First-principles data

- Ni6Ca2SiC [R-3m, No. 166]: PBEsol+DMFT largest screened d-shell local moment in the paramagnetic phase 0.059 μB, maximum short-time (τ = 0) d-shell moment 0.979 μB, mass enhancement m*/m 1.309
- PtPd5ScLaSi [Cm, No. 8]: DFT-PBEsol ΔHf -0.86 eV/atom
- Sm(NH2SO3)3·2H2O [P-1, No. 2]: r2SCAN+rVV10 elastic tensor component C45 -2.2 GPa, elastic tensor component C46 0.4 GPa, elastic tensor component C56 -5.2 GPa
- alpha-MnSO4: r2SCAN+U and HSE06 electronic dielectric constant 2.73, ionic dielectric constant 5.64, refractive index n 1.65, birefringence 0.012, optical reflectivity at photon energies below Eg 0.060, electronic part of the polarisability (αel) 6.35 Å³ per formula unit
- Sr4PdO6 [R-3c], holes: HSE06 with spin–orbit coupling (S²σ/τ)_max at room temperature 8.0 ×10¹⁰ W/(m K² s), (S²σ/τ)_max at T = 600 K 14 ×10¹⁰ W/(m K² s), (S²σ/τ)_max at T = 900 K 17 ×10¹⁰ W/(m K² s)
- SF6 [P-3m1, No. 164]: DD-r2SCANH theoretical energy band gap 14.19 eV
- P-3m1 TiSe2(0001) on Pbam PbZrO3(011): r2SCAN+rVV10 minimum distance across the interface d_min 2.91 Å, interfacial dipole energy 0.00 eV
- R-3m Bi(01-12) on Pm-3m BaZrO3(100): r2SCAN+rVV10 with HSE06 band edges (remark: this method failed a lab check: a barrier's change between two metals on one substrate) n-type SBH 2.14 eV, p-type SBH 2.54 eV
- TiAl2MnO6 [R3, No. 146], 600 K: r2SCAN+U κL ∥ a (within one 100 nm grain) 3.9 W m⁻¹ K⁻¹, intragranular κ_lat along the b axis (grain size 100 nm) 3.9 W m⁻¹ K⁻¹, grain-interior phonon thermal conductivity parallel to c at 100 nm grain size 3.7 W m⁻¹ K⁻¹
- ZnMg2SSe2(100) surface [Cmc21, No. 36], 12.3 Å thick film: DFT-HSE06 mean distance to the closest neighbouring atom 2.437 Å, slab thickness between the outermost nuclei 10.51 Å, smallest interatomic separation 2.384 Å
- Mg2PdAl [P63/mmc]: DFT-r2SCAN mean Mg Bader volume 6.9 Å³, mean Pd Bader volume 43.1 Å³, mean Al Bader volume 15.1 Å³
- InRb2CsP2 [Ibam, No. 72]: r2SCAN+rVV10 shifted to the HSE06 gap theoretical offset of the absorption onset above the band gap 0.18 eV, direct optical absorption onset E_onset at 10 μm⁻¹ 2.25 eV, 589 nm absorption coefficient due to k-conserving transitions 8.0 per μm, η_max of an ideal 0.5 μm thick solar cell (direct transitions only) 27.5 %